Simulation summary

At the PBEsol+DMFT level, CoCrP2 [Pmc2_1, #26] shows a maximum long-time d-shell magnetic moment in the paramagnetic phase of 0.776 μ_B, a largest instantaneous d-shell moment m_inst of 2.073 μ_B and a quasi-particle mass in units of the bare band mass of 1.710.
According to r2SCAN+rVV10, La2GeI2 (0001) covered by Pt2B (0001) has a closest atomic contact across the interface of 2.78 Å and an interface dipole Δ of 0.94 eV.
According to r2SCAN, Y3RhPt2Zn3 [P-62m, #189] has an ε″ (interband, 3 eV) of 12 and an ε″ (interband, 5 eV) of 6.6.
According to r2SCAN and r2SCAN+rVV10, CsYCdSe3 [Cmcm] has a clamped-ion dielectric permittivity ε(∞) of 5.09, an ionic dielectric constant of 5.94, a refractive index n of 2.26, an optical anisotropy Δn of 0.318, a reflectance in the transparent region below the gap of 0.149 and an α_e of 25.7 Å³ per formula unit.
According to r2SCAN+U, AgMnRhCl6 [P-31c, #163] has a hole eff. mass (ab plane) of 3.3 m_e and an effective hole mass along the crystallographic c axis of 1.9 m_e.
At the LDA level, MgHfF6 [Fm-3m, #225] (remark: doubtful) shows a hole effective mass (harmonic mean over directions) of 3.307 m_e.
According to HSE06 + spin-orbit coupling, holes in Ca2(Se2O5)(SeO3) [P-1, #2] (remark: The holes are so heavy that they may hop rather than move in bands, which the calculation assumes) has a thermopower at room temperature for a doping level of 1e+18 cm⁻³ of 721 uV/K, a thermopower at room temperature for a doping level of 1e+19 cm⁻³ of 522 uV/K, a thermopower at room temperature for a doping level of 1e+20 cm⁻³ of 325 uV/K and a thermopower at room temperature for a doping level of 1e+21 cm⁻³ of 130 uV/K.
According to r2SCAN, the (10-12) surface of LaNi3Ge2 [P63/mmc] (no spin) has a work function Φ of 3.89 eV.
According to r2SCAN+U, MnAl2Sb2(PO4)6 [R-3, #148] has an energy above the ground-state hull of 0.0 meV atom⁻¹, a density ρ of 3.61 g/cm^3 and a formation energy E_f calculated with spin–orbit coupling (SOC) of -2.466 eV per atom.
According to HSE06, CaFe2(HPO4)(PO4)2 [P2_1/c, #14] has a highest Fe on-site moment magnitude within atom-centered spheres of 4.07 μ_B.
According to DD-RSH-CAM, GeSe2 [Fdd2, #43] has a theoretical band-gap energy of 2.84 eV. Experimentally, GeSe2 (amorphous) has an optical gap of 2.18 eV (298 K, Tauc gap).
At the r2SCAN level, NbPt [Pmma, #51] (uniaxial [001] strain of +0.8%) shows a density of states N(E) averaged over approximately E_F ± 0.2 eV of 0.831 states/eV per atom, an average Fermi velocity of 4.182 10⁵ m/s, an E_strained − E_unstrained of 0.994 meV atom⁻¹ and a uniaxial stress (+ tensile, − compressive) of 2.474 GPa.
At the r2SCAN level, Ta6Rh5Ir [Immm, #71] shows a closest Ta–Ir contact distance of 2.78 Å and a closest Ta–Rh contact distance of 2.78 Å.
According to r2SCANh, beta-GaS [P6_3/mmc, #194] (using the r2SCAN-rVV10 relaxed structure) has a theoretical band-gap energy of 2.42 eV. When it is measured, the band gap is 2.5 eV.
At the r2SCAN level, BaCo2In3 [Cmcm, #63] shows a closest Co–In contact distance of 2.64 Å and a closest Ba–In contact distance of 3.56 Å.
According to r2SCAN, Pd2VTe4 [C2/m] has a DOS at the Fermi level of 0.55 per eV per atom.
According to r2SCAN+rVV10, C13H12Cl2N4OPb [P-1, #2] has a mean atoms-in-molecules (AIM) basin volume for Pb of 23.0 Å3, a mean atoms-in-molecules (AIM) basin volume for C of 9.3 Å3, a mean atoms-in-molecules (AIM) basin volume for O of 16.1 Å3, a mean atoms-in-molecules (AIM) basin volume for N of 13.2 Å3, a mean atoms-in-molecules (AIM) basin volume for H of 6.1 Å3 and a mean atoms-in-molecules (AIM) basin volume for Cl of 34.5 Å3.
At the r2SCAN with HSE06 band edges level, As on the Al site in ordered Ga0.875Al0.125As [F-43m, #216] (remark: further charges may be stable) shows a zero-phonon energy for hole capture at a centre of charge 0 of 0.83 eV, a structural relaxation energy after a defect of charge 0 captures a hole of 0.15 eV, a mean phonon energy E_ph for capture of a hole by the 0 charge state of 23 meV, a lower bound to the Huang-Rhys S factor for hole capture at a centre in charge state 0 of 6.4, a classical NMP hole-capture barrier (initial charge state 0) of 0.80 eV and a photoluminescence peak energy for radiative recombination of a valence-band hole with the defect in charge state 0 of 0.69 eV.
At the r2SCAN+rVV10 level, InAl2N3 [P6_3mc, #186] shows a total magnetic moment per atom of 0.00 Bohr magnetons per atom.
At the r2SCAN level, jadeite (NaAlSi2O6) shows a clamped-ion dielectric permittivity ε(∞) of 2.73, an ionic dielectric constant of 4.34, a refractive index n of 1.65, an optical anisotropy Δn of 0.015, a reflectance in the transparent region below the gap of 0.060 and an α_e of 8.78 Å³ per formula unit. Experimentally, it has a refractive index of 1.67 (jadeite, at 589 nm, birefringent, single value) and a size of the birefringence of 0.013 (jadeite, at 589 nm).
At the PBEsol level, Mn4CdGaC2 [P-6m2, #187] shows an E_f of -0.13 eV per atom.
According to r2SCAN, ScPd4Cu [Cmmm, #65] has a Sc 3d PDOS at E_F (states/eV/Sc atom) of 0.24, a Pd 4d PDOS at E_F (states/eV/Pd atom) of 0.19 and a Cu 3d PDOS at E_F (states/eV/Cu atom) of 0.087.
According to MGGAC, ordered PbGe0.25Sn0.75 [Cmm2, #35] has a theoretical band-gap energy of 0.00 eV.
At the r2SCAN+rVV10 level, C5H5Cl2Ru [C2/c, #15] shows a closest C–H contact distance of 1.08 Å, a closest Ru–C contact distance of 2.14 Å and a closest Ru–Cl contact distance of 2.36 Å.
At the r2SCAN+U+rVV10 level, CoBr2 [P-3m1, #164] (T/K = 300) shows a lattice thermal conductivity along the a axis of 4.9 W/(m K), a phonon thermal conductivity along b of 4.9 W/(m K) and a LTC along the c-axis of 0.82 W/(m K).
According to r2SCAN, Mg4PtZn2 [R-3m, #166] has a spectral extent of optical hyperbolicity of 0.00 eV and a mean imaginary part of the interband dielectric function from 800 to 2500 nm of 41.
According to r2SCAN shifted to the HSE06 gap, CoSc2IO8 [Cmmm, #65] has a refractive index n (λ → ∞) of 2.05, a clamped-ion dielectric permittivity ε(∞) of 4.21, a refractive index at a wavelength of 589 nm of 2.12, a Δn (long-wavelength limit) of 0.286, a birefringence Δn at 589 nm of 0.352 and a reciprocal dispersive power of 21.
According to r2SCAN+rVV10, C3H11IN2 [P2_1/c, #14] has an energy offset between the first and second valence bands of 0.00 eV.
At the LDA level, C7H4Cl2O [P2_1, #4] (+3% (001) biaxial strain, out-of-plane dimension fixed) shows a theoretical direct band gap of 2.733 eV.
At the r2SCAN level, Ga2TeSe [R3m] shows an E_f of -0.53 eV per atom.
At the PBE0 level, C on the N site paired with Ca on the Al site in w-AlN shows a binding energy (C_N^× + Ca_Al^× ⇌ (C_N-Ca_Al)^×, energy released on pairing) of 1.05 eV, a binding energy (C_N^× + Ca_Al′ ⇌ (C_N-Ca_Al)′, energy released on pairing) of 0.72 eV and a binding energy (C_N′ + Ca_Al′ ⇌ (C_N-Ca_Al)′′, energy released on pairing) of -0.89 eV.
According to r2SCAN+rVV10 with HSE06 band edges, the Au (111)/MoSi2N4 monolayer contact (remark: this method failed a lab check: a barrier's change between two contacts, against spectra) has a Schottky barrier to the conduction band of 0.832 eV and a Schottky barrier to the valence band of 1.545 eV.